Ca3RhIn3Sn2 (P-62m) was studied in r2SCAN, where its avg. Bader charge (Ca) equals 1.36 e, its avg. Bader charge (Rh) equals -1.25 e, its avg. Bader charge (In) equals -0.08 e and its avg. Bader charge (Sn) equals -1.30 e.
CaSn5Te6 (C2/m) was studied in r2SCAN+rVV10, where its avg. Bader charge (Ca) equals 1.44 e, its avg. Bader charge (Sn) equals 0.71 e and its avg. Bader charge (Te) equals -0.84 e.
Ca5Sn2P6 (Pbam) was studied in r2SCAN, where its avg. Bader charge (Ca) equals 1.45 e, its avg. Bader charge (Sn) equals 0.84 e and its avg. Bader charge (P) equals -1.49 e.
Ca3RhBi3 (C2/m) was studied in r2SCAN+rVV10, where its avg. Bader charge (Ca) equals 1.37 e, its avg. Bader charge (Rh) equals -1.01 e and its avg. Bader charge (Bi) equals -1.03 e.